DFT results

According to HSEsol, NbAg2KS4 [No. 121] has a cell volume of 393.0 Å³ and a number of atoms in the cell of 16.

At the MS-B86bl level, Ir3Ge [No. 221] shows a volume of the conventional unit cell (4 atoms) of 56.34 Å³.

At the r2SCAN+rVV10 level, RuBrF3 [Cmmm] shows a conventional cell volume (Z = 4) of 330.4 Å³.

According to rVV10, ScInSb2Se2Te4 [Pm] has a conventional cell volume of 308.2 Å³ and a number of formula units Z of 1.